Task: estimate the DFT-PBEsol result for SrSi2-type BaSi$_{2}$ (+1.5% biaxial strain parallel to (001), zero out-of-plane strain).
Answer: energy relative to the unstrained cell 4.230 meV/atom and mean in-plane stress, positive in tension 1.842 GPa

Task: estimate the rigid-ion Morse (force field) result for tetragonal Sr$_{3}$Ge$_{2}$O$_{7}$ in I4/mmm (uniaxially strained by -3% along [110]).
Answer: energy relative to the unstrained cell 9.158 meV/atom and uniaxial stress, positive in tension -8.172 GPa

Task: estimate the DFT-r2SCAN result for trigonal Al$_{2}$GaN$_{3}$ in P-3m1 (applied [0001]–[1-100] shear of +2.4%).
Answer: energy relative to the unstrained cell 2.732 meV/atom and shear stress 4.209 GPa

Q: What does DFT (LDA) give for ScI3 in R-3 (+3% biaxial strain in the (0001) plane)?
A: The energy relative to the unstrained cell is 7.472 meV/atom and the mean in-plane stress, positive in tension is 1.094 GPa.

Q: What does DFT-r2SCAN give for scheelite-type VScO$_{4}$ (uniaxially strained by -2.4% along [110])?
A: The energy relative to the unstrained cell is 1.751 meV/atom and the uniaxial stress, positive in tension is -2.060 GPa.

Q: What does DFT-r2SCAN give for Ca2Si in Fm-3m (+1.5% uniaxial strain along [001])?
A: The energy relative to the unstrained cell is 1.755 meV/atom and the uniaxial stress, positive in tension is 1.257 GPa.

Task: estimate the PET-OMat-S (machine-learned potential) result for hexagonal AlAuTi in P6$_{3}$/mmc ((10-10) in-plane biaxial strain of +1.5%).
Answer: energy relative to the unstrained cell 4.889 meV/atom and mean in-plane stress, positive in tension 3.103 GPa

Task: estimate the DFT-PBEsol result for tetragonal ordered Cd$_{0.25}$Hg$_{0.5}$Zn$_{0.25}$Te in I-4 (+1.6% biaxial strain parallel to (001), zero out-of-plane strain).
Answer: energy relative to the unstrained cell 4.354 meV/atom and mean in-plane stress, positive in tension 1.375 GPa